Computed values

Ca2BeN2 (I4/mmm) | PBEsol | conventional cell volume 141.7 Å³ | number of formula units Z 2
Zr8Pd3Cu (P4/mmm) | r2SCAN | volume of the unit cell 238.3 Å³ | number of atoms in the cell 12
CsAlSi (P-6m2) | PET-OMAD-S (machine-learned potential) | conventional cell volume 95.09 Å³ | number of atoms in the cell 3 | volume per atom 31.70 Å³
BaCo2Al3 (Cmcm) | r2SCAN | conventional cell volume 438.2 Å³ | number of formula units Z 4
Ca4Pd7Ge6 (Im-3m) | r2SCAN | volume of the unit cell 624.6 Å³ | number of formula units Z 2
PbHfO3 (R-3) | mBEEF (remark: doubtful: it relaxed to a cell whose proportions differ from the given one's by over 8%) | cell volume V (hexagonal axes, Z = 6) 540.2 Å³ | volume per atom 18.01 Å³
As2Se3 (C2/m) | rev-vdW-DF2 | volume of the unit cell 479.7 Å³ | number of atoms in the cell 20 | volume per atom 23.98 Å³
Pt3PdGeSi3 (Pm) | vdW-DF2 | conventional cell volume (8 atoms) 141.1 Å³
WMo3Se8 (Pmm2) | GFN1-xTB (tight binding) (remark: doubtful: it relaxed to a cell whose proportions differ from the given one's by over 8%) | unit cell volume 236.9 Å³ | number of formula units Z 1
CoPt5Ge5 (P21/m) | PBE | unit cell volume (Z = 2) 360.8 Å³ | volume per atom 16.40 Å³
MgScS2 (R-3m) | LDA | unit-cell volume (hexagonal axes) 203.9 Å³ | number of formula units Z 3 | volume per atom 16.99 Å³
Fr3InSb2 (Ibam) | r²SCAN+rVV10 | unit cell volume (24 atoms) 1155 Å³
K2SnF6 (Fm-3m) | PBE | volume of the unit cell 671.8 Å³ | number of atoms in the cell 36
rock-salt LuTe | PET-MAD-S 1.6 (machine-learned potential) | cell volume 217.1 Å³ | number of atoms in the cell 8
W4Mo3 (C2/m) | EAM (force field) | unit cell volume (14 atoms) 222.2 Å³
zinc-blende BeSe | RPBE | cell volume (Z = 4) 142.5 Å³ | volume per atom 17.81 Å³
OsPBi (Pmn21) | PBE | volume of the conventional unit cell (6 atoms) 117.9 Å³
DyFe2Co2B (Cmm2) | PBE | conventional cell volume 303.1 Å³ | number of atoms in the cell 24
RhAs3 (Im-3) | revPBE+D3 | volume of the conventional unit cell (32 atoms) 598.4 Å³
Ti2Se (C2/m) | r2SCAN | conventional cell volume (24 atoms) 439.7 Å³
HfV3 (Fm-3m) | PBEsol | unit cell volume (16 atoms) 237.8 Å³ | volume per atom 14.86 Å³
HfTi3C3N (Pm) | r2SCAN | cell volume (Z = 2) 169.0 Å³
Ge2SSe (P1) | r²SCAN+rVV10 | cell volume 359.9 Å³ | number of formula units Z 4
PbFe2SnO6 (R3) | PBE | cell volume (hexagonal axes, Z = 3) 371.8 Å³ | volume per atom 12.39 Å³
Mn9Ga5Al2 (P4/mmm) | r2SCAN | unit cell volume 224.0 Å³ | number of formula units Z 1
ZnGeTeO6 (P-31c) | HSE06 | volume of the unit cell 179.5 Å³ | number of atoms in the cell 18
TlCeTe2 (R-3m) | r²SCAN+rVV10 | unit cell volume (hexagonal axes, Z = 3) 440.2 Å³
Ge2Si (P3m1) | GFN1-xTB (tight binding) | conventional cell volume 281.9 Å³ | number of atoms in the cell 12
Rb4NaVWO4F8 (P21/m) | r²SCAN+rVV10 | volume of the conventional unit cell 581.4 Å³ | number of formula units Z 2
NaMnAm3Ti3O12 (P1) | r²SCAN+U | unit cell volume 236.6 Å³ | number of formula units Z 1 | volume per atom 11.83 Å³
CaZnAsF (P4/nmm) | r2SCAN | volume of the conventional unit cell 138.6 Å³ | number of formula units Z 2
Hf3AgGa2 (P4/mmm) | HSE06 | volume of the unit cell 111.9 Å³ | number of atoms in the cell 6 | volume per atom 18.65 Å³